Calculated properties

We ran PBEsol on In2N3Sc [P3m1, no. 156] and found that its unit cell volume is 180.3 Å³, its number of formula units Z is 2 and its volume per atom is 15.03 Å³.